Simulation summary

Formula & Space group & Theory & Unit cell volume (hexagonal axes) [Å³] & Number of atoms in the cell \\
\hline
CdMg$_4$S$_3$Se$_2$ & R3m & r2SCAN+D4 & 729.3 & 30 \\